Computed values

Ba3Ga4O9 (C2, No. 5), temperature: 1200
functional: PET-MAD, by classical dynamics at 300 K
linear thermal expansion coefficient at 300 K from molecular dynamics with a universal interatomic potential: 10.4 ×10⁻⁶ K⁻¹

SrGe2 (I41/amd, No. 141), temperature: 800
functional: PET-MAD, by classical dynamics at 300 K
linear thermal expansion coefficient at 300 K from molecular dynamics with a universal interatomic potential: 18.4 ×10⁻⁶ K⁻¹

spinel Co3O4, temperature: 1200
functional: PET-OMat, by classical dynamics at 300 K
linear thermal expansion coefficient at 300 K from molecular dynamics with a universal interatomic potential: 8.2 ×10⁻⁶ K⁻¹

ZrReBe (Pnma, No. 62), temperature: 1600
functional: PET-MAD, by classical dynamics at 300 K
linear thermal expansion coefficient at 300 K from molecular dynamics with a universal interatomic potential: 9.0 ×10⁻⁶ K⁻¹

InTa2S4 (Imm2, No. 44), temperature: 1200
functional: PET-MAD, by classical dynamics at 300 K
linear thermal expansion coefficient at 300 K from molecular dynamics with a universal interatomic potential: 20.0 ×10⁻⁶ K⁻¹